Calculated properties

- tetragonal Hf₃Tc₂In (P4/mmm, tetragonal): r²SCAN mass per unit volume 12.49 g/cm^3, energy above the lowest-energy combination of other phases -26 meV per atom, atomisation energy per atom 6.17 eV atom⁻¹, density of states at the Fermi level 0.45 per eV per atom
- monoclinic Na₅InS₄ (P2₁/m, monoclinic): r²SCAN mass per unit volume 2.56 g/cm^3, energy above the lowest-energy combination of other phases -15 meV per atom, atomisation energy per atom 3.19 eV atom⁻¹
- trigonal BiTiRuO₆ (P312, trigonal): r²SCAN mass per unit volume 6.63 g/cm^3, energy above the lowest-energy combination of other phases -3 meV per atom, atomisation energy per atom 5.27 eV atom⁻¹
- cubic manganese monosilicide (Pm-3m, cubic), no spin: r²SCAN mass per unit volume 6.52 g/cm^3, atomisation energy per atom 4.06 eV atom⁻¹, density of states at the Fermi level 0.898 per eV per atom; vs experimental value: MnSi (cubic, P213): density 5.98 g/cm³
- monoclinic Ag₃MnF₇ (Cm, monoclinic): r2SCAN+rVV10 mass per unit volume 5.81 g/cm^3, energy above the lowest-energy combination of other phases 14 meV per atom, atomisation energy per atom 3.64 eV atom⁻¹
- amorphous As₄₂Se₅₈: r2SCAN+rVV10 (remark: a learned potential made the glass) mass density ρ_m 4.447 g/cm^3, Young's modulus E 15.371 GPa, average CN 2.420, average bond length d_avg 2.430 angstrom, E_form -0.040 eV atom⁻¹
- amorphous Hf64Sr36 oxide: r2SCAN+rVV10 (remark: a learned potential made the glass) dens. 7.45 g/cm^3
- amorphous As₂₇Ge₉Se₅₄Si₁₀: r2SCAN+rVV10 (remark: a learned potential made the glass) dens. 4.05 g/cm^3